First-principles data

With r2SCAN+rVV10, we obtain for C<sub>16</sub>H<sub>12</sub>N<sub>2</sub>O<sub>4</sub>PbS (space group P-1, No. 2) a calculated least direct gap with spin-orbit coupling of 2.18 eV.
With r2SCAN+rVV10, we obtain for CuSSrTe2Y (space group Cmcm, No. 63) a calculated least direct gap with spin-orbit coupling of 1.18 eV.
Calculations on CoSc<sub>7</sub>I<sub>12</sub> (space group R-3, No. 148) with r2SCAN+rVV10 yield a calculated least direct gap with spin-orbit coupling of 0.37 eV.
Calculations on Zn<sub>2</sub>AuInS<sub>4</sub> (space group I-42m, No. 121) with r²SCAN yield a calculated least direct gap with spin-orbit coupling of 0.86 eV.
With r2SCAN+rVV10, we obtain for C6H5HgN5S2 (space group C2/c) a calculated least direct gap with spin-orbit coupling of 2.79 eV.
Calculations on BaBi<sub>2</sub>Se<sub>4</sub> (space group Cmcm, No. 63) with r2SCAN+rVV10 yield a calculated least direct gap with spin-orbit coupling of 0.24 eV.
With r²SCAN, we obtain for CsTaWO6 (space group Imma) a calculated least direct gap with spin-orbit coupling of 3.27 eV.
With r²SCAN, we obtain for K<sub>2</sub>ZnPt<sub>2</sub>O<sub>6</sub> (space group C2/m, No. 12) a calculated least direct gap with spin-orbit coupling of 2.43 eV.